DFT results

1. Sr3Ga3N5 [P-1], at 300 K: r2SCAN a-axis lattice thermal conductivity 3.8 W/(m·K), κ_L,b 3.4 W/(m·K), lattice part of the thermal conductivity along c 4.0 W/(m·K)